First-principles data

Compound & Space group & Functional & Remark & Result \\
\hline
Cu$_3$AsSeS$_3$ & Cm & DFT-r2SCAN & - & cell volume (Z = 2) 303.2 Å³ \\
scandium orthoaluminate (ScAlO$_3$) & Cm & DFT-PBEsol & - & volume of the conventional unit cell (Z = 4) 222.4 Å³ \\
BiAg$_3$Se$_4$ & P-43m & DFT-PBEsol & - & volume of the unit cell (Z = 1) 218.6 Å³ \\
baddeleyite-type titanium(IV) oxide & P2$_1$/c & MACE-MPA-0 (machine-learned potential) & - & volume of the unit cell (12 atoms) 119.7 Å³ \\
GaVTa & Imma & DFT-HSE06 & - & volume of the unit cell 180.9 Å³; number of atoms in the cell 12 \\
KScS$_2$ & R-3m & MS-PBEl & - & unit cell volume (hexagonal axes) 286.2 Å³; number of formula units Z 3 \\
Au & Fm-3m & DFT-r2SCAN & - & cell volume (4 atoms) 71.19 Å³ \\
YMn2Ge2 & I4/mmm & DFT-PBEsol & - & conventional cell volume (Z = 2) 161.0 Å³ \\
AtBr$_2$F & Cmc2$_1$ & r2SCAN+D3(BJ) & - & volume of the unit cell (16 atoms) 465.4 Å³ \\
RbAuO2 & Cmcm & PBEsol+D3(BJ) & doubtful: it relaxed to a cell whose proportions differ from the given one's by over 8% & unit cell volume 317.8 Å³; number of atoms in the cell 16; volume per atom 19.87 Å³ \\
Zn$_3$CoFeBe$_3$ & P-4m2 & DFT (LDA) & - & unit-cell volume (8 atoms) 81.29 Å³ \\
Cs3TaSe4 & No. 121 & GAM & - & unit-cell volume 845.7 Å³; number of atoms in the cell 16 \\
AgLu$_3$O$_6$ & P-1 & SevenNet-l3i5 (machine-learned potential) & - & cell volume (10 atoms) 130.6 Å³; volume per atom 13.06 Å³ \\
carbon bisulfide (CS$_2$) & Cmce & r2SCAN+D4 & - & unit cell volume 313.3 Å³; number of atoms in the cell 12 \\
Ca2Pd5Sb2 & P4/mmm & DFT-r2SCAN & - & unit cell volume (Z = 1) 184.6 Å³ \\
Sn$_3$In$_2$Mg$_3$ & Immm & PET-OMAD-S (machine-learned potential) & - & unit cell volume (Z = 2) 378.6 Å³; volume per atom 23.66 Å³ \\
Ga$_9$Rh$_2$ & Pc & DFT-r2SCAN & - & unit cell volume (22 atoms) 358.2 Å³; volume per atom 16.28 Å³ \\
Ba3Bi2RuO9 & P-3c1 & DFT-r2SCAN & - & unit cell volume (Z = 2) 470.7 Å³ \\
Au$_4$TiLa$_2$O$_2$ & P4/mmm & DFT-r2SCAN & - & unit-cell volume 186.8 Å³; number of formula units Z 1; volume per atom 20.75 Å³ \\
ordered Sn$_{0.5}$Ge$_{0.5}$Se$_{0.25}$Te$_{0.75}$ & Pm & rev-vdW-DF2 & - & cell volume V 231.8 Å³; number of atoms in the cell 8; volume per atom 28.97 Å³ \\
alpha-AlF3 & R-3c & RPBE & - & cell volume (hexagonal axes) 292.9 Å³; number of atoms in the cell 24 \\
wurtzite ZnS & P63mc & DFT-PBE & - & conventional cell volume (4 atoms) 80.56 Å³ \\
Sc8FeCo2 & C2/m & DFT-r2SCAN & - & unit cell volume (22 atoms) 423.5 Å³ \\
trilithium antimonide (Li$_3$Sb) & Fm-3m & rSCAN & - & unit-cell volume (Z = 4) 282.6 Å³ \\
CsKTiO3 & C2/c & DFT-r2SCAN & - & unit cell volume 432.5 Å³; number of atoms in the cell 24; volume per atom 18.02 Å³ \\
Mo3Ge2 & P-1 & DFT-r2SCAN & - & volume of the conventional unit cell (30 atoms) 466.5 Å³ \\
zinc-blende ZnO & - & LDA+U & - & volume of the unit cell 85.88 Å³; number of formula units Z 4; volume per atom 10.73 Å³ \\
Al$_2$Co$_{16}$Nb$_5$Ti & Fmmm & DFT-PBEsol & - & unit cell volume (96 atoms) 1136 Å³ \\
rock-salt VC & Fm-3m & DFT-r2SCAN & - & unit cell volume (Z = 4) 71.20 Å³; volume per atom 8.900 Å³ \\
stannite copper cadmium tin sulphide & - & r2SCAN+rVV10 & - & cell volume 334.6 Å³; number of formula units Z 2 \\
Ni$_2$BaF$_6$ & P-31m & DFT-r2SCAN & - & conventional cell volume 136.1 Å³; number of formula units Z 1; volume per atom 15.12 Å³ \\
TlPdPaS3 & No. 63 & r2SCAN+rVV10 & - & unit cell volume 553.2 Å³; number of formula units Z 4 \\